## Cu$_{2}$MgS$_{2}$ in P-3m1
HSE06, on the structure from HSE06, of the electrons alone results
HSE06 refractive index: 2.582
Δn (HSE06): 0.040

## Zn3BeTe4 in I-42m
HSE06, on the structure from r²SCAN+rVV10, of the electrons alone, at long wavelengths results
HSE06 refractive index: 2.689
Δn (HSE06): 0.008

## sodium aluminum fluoride in P2$_{1}$/c
HSE06, on the structure from r²SCAN, of the electrons alone, at long wavelengths results
HSE06 refractive index: 1.344
Δn (HSE06): 0.001
lab value: refractive index 1.338, size of the birefringence 0.001 (cryolite, monoclinic, at 589 nm, maximum birefringence)

## AlHgS$_{2}$ in Pbam
HSE06, on the structure from r²SCAN+rVV10, of the electrons alone, at long wavelengths results
HSE06 refractive index: 2.425
Δn (HSE06): 0.276

## strontium tetrafluoroborate in I4/m
HSE06, on the structure from r²SCAN+rVV10, of the electrons alone, at long wavelengths results
HSE06 refractive index: 1.298
Δn (HSE06): 0.001